DFT results

DFT (r2SCAN) gives Ag4Zn3Al2 [P-1] a 400–700 nm absorption cross section per volume of a sphere in water in the small-particle limit of 10 μm²/μm³ and a 700–1350 nm absorption cross section per volume of a sphere in water in the small-particle limit of 3.9 μm²/μm³.
DFT (r2SCAN) gives LaMgAgIn [F-43m] a 400–700 nm absorption cross section per volume of a sphere in water in the small-particle limit of 17 μm²/μm³ and a 700–1350 nm absorption cross section per volume of a sphere in water in the small-particle limit of 4.4 μm²/μm³.
r2SCAN+U gives Cu3Ru4O12 [Im-3, No. 204] a 400–700 nm absorption cross section per volume of a sphere in water in the small-particle limit of 15 μm²/μm³ and a 700–1350 nm absorption cross section per volume of a sphere in water in the small-particle limit of 9.1 μm²/μm³.
DFT (r2SCAN) gives CaY2Ni4Ga2 [C2/m, No. 12] a 400–700 nm absorption cross section per volume of a sphere in water in the small-particle limit of 20 μm²/μm³ and a 700–1350 nm absorption cross section per volume of a sphere in water in the small-particle limit of 5.8 μm²/μm³.
DFT (r2SCAN) predicts that SrAu6Si [R-3m, No. 166] has a 400–700 nm absorption cross section per volume of a sphere in water in the small-particle limit of 18 μm²/μm³ and a 700–1350 nm absorption cross section per volume of a sphere in water in the small-particle limit of 4.8 μm²/μm³.
DFT (r2SCAN) predicts that IrCu3 [R-3m, No. 166] has a 400–700 nm absorption cross section per volume of a sphere in water in the small-particle limit of 16 μm²/μm³ and a 700–1350 nm absorption cross section per volume of a sphere in water in the small-particle limit of 4.1 μm²/μm³.
DFT (r2SCAN) predicts that La2AgIn7 [P4mm, No. 99] has a 400–700 nm absorption cross section per volume of a sphere in water in the small-particle limit of 12 μm²/μm³ and a 700–1350 nm absorption cross section per volume of a sphere in water in the small-particle limit of 4.0 μm²/μm³.
DFT (r2SCAN) predicts that Mg4In2Ga5 [P2/m, No. 10] has a 400–700 nm absorption cross section per volume of a sphere in water in the small-particle limit of 8.0 μm²/μm³ and a 700–1350 nm absorption cross section per volume of a sphere in water in the small-particle limit of 1.1 μm²/μm³.
r2SCAN+rVV10 gives Ca2LaYSe4 [P2/m, No. 10] a 400–700 nm absorption cross section per volume of a sphere in water in the small-particle limit of 11 μm²/μm³ and a 700–1350 nm absorption cross section per volume of a sphere in water in the small-particle limit of 30 μm²/μm³.
DFT (r2SCAN) predicts that Ti4Ta2Nb2W [P-1, No. 2] has a 400–700 nm absorption cross section per volume of a sphere in water in the small-particle limit of 15 μm²/μm³ and a 700–1350 nm absorption cross section per volume of a sphere in water in the small-particle limit of 4.1 μm²/μm³.
r2SCAN+rVV10 gives BaCoGa [P4/nmm] a 400–700 nm absorption cross section per volume of a sphere in water in the small-particle limit of 25 μm²/μm³ and a 700–1350 nm absorption cross section per volume of a sphere in water in the small-particle limit of 7.3 μm²/μm³.
DFT (r2SCAN) predicts that La6Co2Ga [Immm, No. 71] has a 400–700 nm absorption cross section per volume of a sphere in water in the small-particle limit of 14 μm²/μm³ and a 700–1350 nm absorption cross section per volume of a sphere in water in the small-particle limit of 4.2 μm²/μm³.
DFT (r2SCAN) gives Ca5Si7 [P-62m, No. 189] a 400–700 nm absorption cross section per volume of a sphere in water in the small-particle limit of 10 μm²/μm³ and a 700–1350 nm absorption cross section per volume of a sphere in water in the small-particle limit of 7.6 μm²/μm³.
DFT (r2SCAN) gives LaMgPd4Sn2 [R-3m, No. 166] a 400–700 nm absorption cross section per volume of a sphere in water in the small-particle limit of 29 μm²/μm³ and a 700–1350 nm absorption cross section per volume of a sphere in water in the small-particle limit of 4.3 μm²/μm³.
DFT (r2SCAN) gives RuSn [Pm-3m, No. 221] a 400–700 nm absorption cross section per volume of a sphere in water in the small-particle limit of 14 μm²/μm³ and a 700–1350 nm absorption cross section per volume of a sphere in water in the small-particle limit of 6.4 μm²/μm³.
r2SCAN+U predicts that CuPd2PtO6 [Cmmm, No. 65] has a 400–700 nm absorption cross section per volume of a sphere in water in the small-particle limit of 13 μm²/μm³ and a 700–1350 nm absorption cross section per volume of a sphere in water in the small-particle limit of 4.8 μm²/μm³.